Simulation summary

When BaGa₂Te₄ [No. 66] is calculated with r2SCAN+rVV10, the theoretical least direct gap with spin-orbit coupling is 0.83 eV.